Calculated properties

Q: What does PBEsol give for Y4RuNi3 [P4/mmm]?
A: The conventional cell volume is 149.1 Å³ and the number of atoms in the cell is 8.

Task: estimate the r2SCAN result for AlCu<sub>3</sub>Y<sub>2</sub> [P6<sub>3</sub>/mmc, hexagonal].
Answer: volume of the unit cell (Z = 2) 210.2 Å³